Computed values

compound, symmetry, theory, result
HfTiCu3, P4/nmm, r²SCAN, ρλ along the worst axis 64.0 ×10⁻¹⁶ Ω m²
SrPt5, P6/mmm, r²SCAN, ρλ along the worst axis 15.4 ×10⁻¹⁶ Ω m²
SrY3, P-6m2, r²SCAN, ρλ along the worst axis 69.5 ×10⁻¹⁶ Ω m²; spin polarization P of the electric current 21 %
Sc10Ge6C, P-31m, r²SCAN, ρλ along the worst axis 44.8 ×10⁻¹⁶ Ω m²
Y6AlTe2, P-62m, r²SCAN+rVV10, ρλ along the worst axis 61.5 ×10⁻¹⁶ Ω m²; spin polarization P of the electric current 61 %
Mg4Pt2AlSi, P-6m2, r²SCAN, ρλ along the worst axis 210 ×10⁻¹⁶ Ω m²
YAu2Zn4, P42/mnm, r²SCAN, ρλ along the worst axis 18.7 ×10⁻¹⁶ Ω m²
Ca2Au3InGe4, P-4m2, r²SCAN, ρλ along the worst axis 39.7 ×10⁻¹⁶ Ω m²
Ca2ZnSn3, P63/mmc, r²SCAN, ρλ along the worst axis 121 ×10⁻¹⁶ Ω m²
V3NiC, P21/m, r²SCAN, ρλ along the worst axis 24.8 ×10⁻¹⁶ Ω m²; spin polarization P of the electric current 7 %
Ca5RhPd4, P4/mmm, r²SCAN, ρλ along the worst axis 23.5 ×10⁻¹⁶ Ω m²
Y2FeCoGe2C, Cm, r²SCAN, ρλ along the worst axis 47.4 ×10⁻¹⁶ Ω m²
La2Co2Ni, C2/m, r²SCAN, ρλ along the worst axis 41.9 ×10⁻¹⁶ Ω m²
Y5AlS4, I4/m, r²SCAN, ρλ along the worst axis 26.6 ×10⁻¹⁶ Ω m²
Fe2Co3Ir4, C2/m, r²SCAN, ρλ along the worst axis 14.2 ×10⁻¹⁶ Ω m²; spin polarization P of the electric current 26 %
V4SiC2, Cmcm, r²SCAN, ρλ along the worst axis 19.7 ×10⁻¹⁶ Ω m²